- defect stannite HgIn₂Te₄: RPBE volume of the conventional unit cell (Z = 2) 553.0 Å³